Computed values

Q: What does r2SCAN+U give for RbGdFeO$_{3}$ (space group P2$_{1}$/m)?
A: The energy above hull is 186 meV/atom and the density is 5.38 g/cm³.

Task: estimate the r2SCAN+U result for SrCoNpO5 (space group C2/c).
Answer: energy above hull 46 meV/atom, density 6.32 g/cm³ and formation energy with spin-orbit coupling -2.833 eV/atom

Q: What does r2SCAN give for RbIn(SeO$_{4}$)$_{2}$ (space group R$\bar{3}$)?
A: The energy above hull is 0.0 meV/atom, the cohesive energy is 3.79 eV/atom and the density is 4.20 g/cm³.

Task: estimate the r2SCAN result for CaY$_{5}$Al$_{4}$ (space group P4/mmm).
Answer: energy above hull 58 meV/atom, cohesive energy 4.04 eV/atom and density 3.74 g/cm³

Task: estimate the r2SCAN+U result for Sr2MgNpO6 (space group P21/c).
Answer: energy above hull 0.0 meV/atom and density 6.50 g/cm³

Q: What does r2SCAN+rVV10 give for CuGa6Sb7Te8Cl24 (space group P-1)?
A: The energy above hull is 0.0 meV/atom, the cohesive energy is 2.99 eV/atom, the density is 3.86 g/cm³ and the formation energy with spin-orbit coupling is -0.951 eV/atom.

Q: What does r2SCAN+rVV10 give for KIn3Cl4 (space group P2/c)?
A: The energy above hull is 57 meV/atom, the cohesive energy is 3.06 eV/atom and the density is 3.72 g/cm³.

Task: estimate the r2SCAN result for HfTe$_{3}$O$_{8}$ (space group Ia$\bar{3}$).
Answer: energy above hull 0.0 meV/atom, cohesive energy 4.76 eV/atom, density 6.25 g/cm³ and formation energy with spin-orbit coupling -1.756 eV/atom

Task: estimate the r2SCAN+rVV10 result for SrCaAgSb (space group F$\bar{4}$3m).
Answer: energy above hull 113 meV/atom, cohesive energy 3.30 eV/atom, density 5.21 g/cm³ and formation energy with spin-orbit coupling -0.767 eV/atom

Task: estimate the r2SCAN result for KBiO2 (space group C2/c).
Answer: energy above hull 0.0 meV/atom, cohesive energy 3.70 eV/atom, density 6.08 g/cm³ and formation energy with spin-orbit coupling -1.406 eV/atom

Q: What does r2SCAN+rVV10 give for CsLiPtBr$_{6}$ (space group P312)?
A: The energy above hull is 90 meV/atom, the cohesive energy is 2.96 eV/atom, the density is 4.35 g/cm³ and the formation energy with spin-orbit coupling is -1.019 eV/atom.

Q: What does r2SCAN+rVV10 give for Cs$_{6}$MgBr$_{8}$ (space group Fm$\bar{3}$m)?
A: The energy above hull is 78 meV/atom, the cohesive energy is 3.15 eV/atom and the density is 3.45 g/cm³.

Task: estimate the r2SCAN+rVV10 result for Cs2RbBiCl6 (space group P21/c).
Answer: energy above hull 21 meV/atom, cohesive energy 3.23 eV/atom, density 3.55 g/cm³ and formation energy with spin-orbit coupling -1.900 eV/atom

Q: What does r2SCAN give for Li2Nb2SeS3 (space group P3m1)?
A: The energy above hull is 7 meV/atom, the cohesive energy is 4.86 eV/atom and the density is 4.73 g/cm³.

Task: estimate the r2SCAN result for BaTm$_{6}$Ge$_{7}$O$_{24}$ (space group P2$_{1}$/m) (remark: 4f levels left out).
Answer: energy above hull 17 meV/atom and density 6.49 g/cm³

Q: What does r2SCAN+rVV10 give for YS2Br2 (space group P-1)?
A: The energy above hull is 57 meV/atom, the cohesive energy is 4.18 eV/atom and the density is 3.33 g/cm³.